Sn4VS6Se4 (space group P3m1) | PBEsol+DMFT | electronic heat capacity coefficient γ 81.63 mJ/(mol K²)
NbSc2Si2 (space group P4/mbm) | PBEsol+DMFT (remark: doubtful: differences from other cells or methods may come from unequal k-meshes, smearings or other settings) | electronic heat capacity coefficient γ 9.970 mJ/(mol K²)
Ni4PdCo2Pt (space group Pmmm) | PBEsol+DMFT | electronic heat capacity coefficient γ 191.52 mJ/(mol K²)
B2 RuZr (space group Pm-3m) | PBEsol+DMFT | electronic heat capacity coefficient γ 1.318 mJ/(mol K²)
ZnRuMg (space group Imma) | PBEsol+DMFT | electronic heat capacity coefficient γ 3.777 mJ/(mol K²)
VPt (space group P4/mmm), -2% uniaxial strain along [001] | PBEsol+DMFT | electronic heat capacity coefficient γ 4.406 mJ/(mol K²)
RhMn3 (space group P-4m2), shear strain of +3.6% between the [001] and [110] directions | PBEsol+DMFT | electronic heat capacity coefficient γ 55.04 mJ/(mol K²)
Al3CuTi (space group P3m1) | PBEsol+DMFT | electronic heat capacity coefficient γ 8.190 mJ/(mol K²)
ZnCo2ScGe2 (space group P-3m1) | PBEsol+DMFT | electronic heat capacity coefficient γ 10.614 mJ/(mol K²)
CoAuSn4 (space group P4/mmm) | PBEsol+DMFT | electronic heat capacity coefficient γ 7.656 mJ/(mol K²)
Mn4Al3Ga9 (space group P2/m) | PBEsol+DMFT | electronic heat capacity coefficient γ 64.03 mJ/(mol K²)
ScPd (space group Pm-3m) | PBEsol+DMFT | electronic heat capacity coefficient γ 2.970 mJ/(mol K²); vs experiment: Sommerfeld coefficient 3.68 mJ/(mol K²) (CsCl type)
Cd3Ir2Fe (space group P4/mmm), in the FeIr2Al3 lattice | PBEsol+DMFT | electronic heat capacity coefficient γ 66.18 mJ/(mol K²)
Ru2BaSb2 (space group I4/mmm) | PBEsol+DMFT | electronic heat capacity coefficient γ 4.525 mJ/(mol K²)
Co5MnSb (space group P4/mmm) | PBEsol+DMFT | electronic heat capacity coefficient γ 42.700 mJ/(mol K²)
AgNi3 (space group Pmm2) | PBEsol+DMFT | electronic heat capacity coefficient γ 89.00 mJ/(mol K²)
InNiLa2Mg (space group P4/mmm) | PBEsol+DMFT | electronic heat capacity coefficient γ 10.195 mJ/(mol K²)
FeGe2, (100) film, about 9 Å thick | PBEsol+DMFT | electronic heat capacity coefficient γ 21.873 mJ/(mol K²)
Fe2Ti2Zr2As3 (space group Ima2) | PBEsol+DMFT | electronic heat capacity coefficient γ 17.289 mJ/(mol K²)
Al3CuNiCo(110) slab (space group P4mm), 4.1 Å slab | PBEsol+DMFT | electronic heat capacity coefficient γ 11.058 mJ/(mol K²)
V3NbCN3 (space group P3m1) | PBEsol+DMFT | electronic heat capacity coefficient γ 29.536 mJ/(mol K²)
BiRhBaO6 (space group P-31m) | PBEsol+DMFT | electronic heat capacity coefficient γ 4.644 mJ/(mol K²)
V4SiS8 (space group F-43m) | PBEsol+DMFT | electronic heat capacity coefficient γ 46.70 mJ/(mol K²)
Nb2CSb MAX phase | PBEsol+DMFT | electronic heat capacity coefficient γ 7.388 mJ/(mol K²)